First-principles data

## IrRh₆In [P4/mmm, tetragonal]
PBEsol+DMFT results
coefficient of the T-linear term in the electronic heat capacity: 18.096 mJ/(mol K²)

## K₂URuO₆ [Fm3̄m, cubic]
DFT-r2SCAN results
distance to the convex hull: 21 meV atom⁻¹
cohesive energy of the solid: 5.38 eV/atom
DOS at the Fermi level: 0.24 per eV per atom
bare electronic specific heat coefficient γ: 5.7 mJ/(mol K²)
mass per unit volume: 6.30 g/cm^3
heat of formation with spin-orbit effects included: -2.361 eV/atom

## vanadium disilicide (VSi2) [Fddd, orthorhombic], (100) plane strained biaxially by -1.5%
PBEsol+DMFT results
coefficient of the T-linear term in the electronic heat capacity: 4.323 mJ/(mol K²)
lab value: unstrained VSi2 (P6222): Sommerfeld coefficient 6.06 mJ/(mol K²) (low-temperature specific heat)

## MnPd₂Ag [P4/mmm, tetragonal]
DFT-r2SCAN results
distance to the convex hull: 7 meV atom⁻¹
cohesive energy of the solid: 3.91 eV/atom
DOS at the Fermi level: 0.31 per eV per atom
bare electronic specific heat coefficient γ: 2.96 mJ/(mol K²)
mass per unit volume: 10.11 g/cm^3

## Mg6NiO8 [Fm-3m]
r²SCAN, harmonic, at constant volume results
harmonic phonon specific heat C_ph at 298 K using the r2SCAN functional: 267 J/(mol K)

## CoPt2Ni2 [R3m]
PBEsol+DMFT results
coefficient of the T-linear term in the electronic heat capacity: 77.80 mJ/(mol K²)

## MoCu(110) slab [P4/mmm, tetragonal], 3.6 Å slab
PBEsol+DMFT results
coefficient of the T-linear term in the electronic heat capacity: 3.424 mJ/(mol K²)

## YPt2In5 [Immm]
DFT-r2SCAN results
distance to the convex hull: 109 meV atom⁻¹
cohesive energy of the solid: 4.02 eV/atom
DOS at the Fermi level: 0.35 per eV per atom
bare electronic specific heat coefficient γ: 6.64 mJ/(mol K²)
mass per unit volume: 9.84 g/cm^3
heat of formation with spin-orbit effects included: -0.571 eV/atom

## Mg3Si2O5(OH)4 [P31m]
r²SCAN+rVV10 results
vibrational entropy at 50 K: 7 J/(mol K)
vibrational entropy at 100 K: 34 J/(mol K)
vibrational entropy at 200 K: 122 J/(mol K)
vibrational entropy at 298 K: 214 J/(mol K)
vibrational entropy at 600 K: 439 J/(mol K)
vibrational entropy at 1000 K: 635 J/(mol K)
lab value: Mg3Si2O5(OH)4 (chrysotile): standard entropy 52.9 cal/(mol K) (298 K)

## Ti2PdAu6 [C2/m]
DFT-r2SCAN results
distance to the convex hull: 52 meV atom⁻¹
cohesive energy of the solid: 4.11 eV/atom
DOS at the Fermi level: 0.56 per eV per atom
bare electronic specific heat coefficient γ: 11.79 mJ/(mol K²)
mass per unit volume: 15.23 g/cm^3
heat of formation with spin-orbit effects included: -0.352 eV/atom

## Al2Te5 [I4/m]
r²SCAN+rVV10 results
Cv (T = 50 K): 77.7 J/(mol K)
Cv (T = 100 K): 121.8 J/(mol K)
Cv (T = 200 K): 154.7 J/(mol K)
Cv (T = 298 K): 164.5 J/(mol K)
Cv (T = 600 K): 172.2 J/(mol K)
Cv (T = 1000 K): 173.6 J/(mol K)

## Pd₆AuPt [P4/mmm, tetragonal]
PBEsol+DMFT results
coefficient of the T-linear term in the electronic heat capacity: 33.736 mJ/(mol K²)

## La4Au3Ga [Pmm2]
DFT-r2SCAN results
distance to the convex hull: 35 meV atom⁻¹
cohesive energy of the solid: 4.42 eV/atom
DOS at the Fermi level: 0.85 per eV per atom
bare electronic specific heat coefficient γ: 16.00 mJ/(mol K²)
mass per unit volume: 9.05 g/cm^3
heat of formation with spin-orbit effects included: -0.836 eV/atom

## SrMn₂AsP [I4mm, tetragonal]
DFT-r2SCAN results
vibrational entropy at 50 K: 19.0 J/(mol K)
vibrational entropy at 100 K: 59.0 J/(mol K)
vibrational entropy at 200 K: 125.0 J/(mol K)
vibrational entropy at 298 K: 170.0 J/(mol K)
vibrational entropy at 600 K: 254.0 J/(mol K)
vibrational entropy at 1000 K: 317.0 J/(mol K)

## Y₈AsTe₄Se₃ [R3̄m, rhombohedral]
r²SCAN+rVV10 results
distance to the convex hull: 27 meV atom⁻¹
cohesive energy of the solid: 5.30 eV/atom
DOS at the Fermi level: 0.36 per eV per atom
bare electronic specific heat coefficient γ: 13.4 mJ/(mol K²)
mass per unit volume: 6.03 g/cm^3
heat of formation with spin-orbit effects included: -1.802 eV/atom

## SmRuGe [P4/nmm], (100) surface, 6.4 Å film
PBEsol+DMFT results
coefficient of the T-linear term in the electronic heat capacity: 7.305 mJ/(mol K²)

## B2CS [I-42d]
PET-OMAD-S (machine-learned potential) results
absolute entropy at 298.15 K: 28.352 J/(mol K)

## langasite-type Sr₃Fe₃SbSi₂O₁₄
r²SCAN+U results
vibrational entropy at 50 K: 41 J/(mol K)
vibrational entropy at 100 K: 136 J/(mol K)
vibrational entropy at 200 K: 320 J/(mol K)
vibrational entropy at 298 K: 472 J/(mol K)
vibrational entropy at 600 K: 805 J/(mol K)
vibrational entropy at 1000 K: 1079 J/(mol K)

## RhZn₄Ga [C2/c, monoclinic]
DFT-r2SCAN results
distance to the convex hull: 77 meV atom⁻¹
cohesive energy of the solid: 2.58 eV/atom
DOS at the Fermi level: 0.20 per eV per atom
bare electronic specific heat coefficient γ: 2.82 mJ/(mol K²)
mass per unit volume: 8.40 g/cm^3

## NdMn₂O₅ [Pbam, orthorhombic]
r²SCAN+U results
vibrational entropy at 50 K: 5.6 J/(mol K)
vibrational entropy at 100 K: 26.4 J/(mol K)
vibrational entropy at 200 K: 81.6 J/(mol K)
vibrational entropy at 298 K: 134.4 J/(mol K)
vibrational entropy at 600 K: 252.8 J/(mol K)
vibrational entropy at 1000 K: 349.6 J/(mol K)

## CaPt2Zn4 [P42/mnm]
DFT-r2SCAN results
distance to the convex hull: 0.0 meV atom⁻¹
cohesive energy of the solid: 3.41 eV/atom
DOS at the Fermi level: 0.29 per eV per atom
bare electronic specific heat coefficient γ: 4.76 mJ/(mol K²)
mass per unit volume: 9.69 g/cm^3
heat of formation with spin-orbit effects included: -0.627 eV/atom

## TiRh₃B [Pm3̄m, cubic]
PBEsol+DMFT results
coefficient of the T-linear term in the electronic heat capacity: 1.460 mJ/(mol K²)

## Fe3Sn [P63/mmc]
PBEsol+DMFT results
coefficient of the T-linear term in the electronic heat capacity: 143.00 mJ/(mol K²)

## Ca2MgNBi [P4/mmm]
DFT-PBEsol results
isotropically averaged linear thermal expansion coefficient (TEC) at 300 K: 13.77 10⁻⁶/K
Grüneisen coefficient at a temperature of 300 K: 1.468
heat capacity at constant pressure (300 K): 114.80 J/(mol K)
absolute entropy at 298.15 K: 150.50 J/(mol K)

## Ga₃Al₁₃ [Amm2, orthorhombic]
DFT-r2SCAN results
distance to the convex hull: 40 meV atom⁻¹
cohesive energy of the solid: 3.41 eV/atom
DOS at the Fermi level: 0.38 per eV per atom
bare electronic specific heat coefficient γ: 14.4 mJ/(mol K²)
mass per unit volume: 3.61 g/cm^3

## PtCoGa [P1̄, triclinic]
PBEsol+DMFT results
coefficient of the T-linear term in the electronic heat capacity: 32.22 mJ/(mol K²)

## Sr2NiPdN [P4/mmm]
DFT-r2SCAN results
cohesive energy of the solid: 4.01 eV/atom
DOS at the Fermi level: 0.37 per eV per atom
bare electronic specific heat coefficient γ: 4.40 mJ/(mol K²)
mass per unit volume: 5.81 g/cm^3

## Pt₇Au [Fm3̄m, cubic]
DFT-r2SCAN results
distance to the convex hull: 32 meV atom⁻¹
cohesive energy of the solid: 5.37 eV/atom
DOS at the Fermi level: 1.45 per eV per atom
bare electronic specific heat coefficient γ: 27.28 mJ/(mol K²)
mass per unit volume: 20.89 g/cm^3
heat of formation with spin-orbit effects included: 0.010 eV/atom

## YMnCoP2 [I-4m2]
DFT-r2SCAN results
distance to the convex hull: 181 meV atom⁻¹
cohesive energy of the solid: 4.72 eV/atom
DOS at the Fermi level: 0.36 per eV per atom
bare electronic specific heat coefficient γ: 4.20 mJ/(mol K²)
mass per unit volume: 6.32 g/cm^3

## Co₂Mn₇N₉ [C2/m, monoclinic]
r²SCAN, harmonic, at constant volume results
harmonic phonon specific heat C_ph at 298 K using the r2SCAN functional: 364 J/(mol K)

## KZr₂Se₄ [Cmcm, orthorhombic]
r²SCAN+rVV10, harmonic, at constant volume results
harmonic phonon specific heat C_ph at 298 K using the r2SCAN functional: 167.3 J/(mol K)

## Co₅Si [P3̄m1, trigonal]
PBEsol+DMFT results
coefficient of the T-linear term in the electronic heat capacity: 114.30 mJ/(mol K²)